First-principles data

| Formula | Symmetry | Case | Functional | Result | measured |
|---|---|---|---|---|---|
| boron nitride (BN) | P-6m2 | +1.5% uniaxial strain along [0001] | rVV10 | lowest optical phonon at the zone centre (negative if imaginary) 43.58 cm⁻¹ | - |
| wurtzite gallium nitride | P6_3mc | -1.2% uniaxial strain along [1-100] | PBEsol | lowest optical phonon at the zone centre (negative if imaginary) 135.7 cm⁻¹; mean lattice thermal conductivity at 300 K 226.4 W/(m K); lattice thermal conductivity across the c axis at 300 K 228.0 W/(m K); lattice thermal conductivity along the c axis at 300 K 223.3 W/(m K); mean lattice thermal conductivity at 300 K with a single isotope of each element 306.5 W/(m K) | GaN (P63mc): thermal conductivity = 2 W/(cm K), or 200 W/(m K) (single crystal, 1e+18 carriers per cm³, in the basal plane, 298 K, n-type, laser flash); unstrained GaN (P63mc): thermal conductivity = 2 W/(cm K) (approximate); unstrained GaN (wurtzite, P63mc): thermal conductivity = 225 W/(m K) (along c, low defect density, natural isotopes) |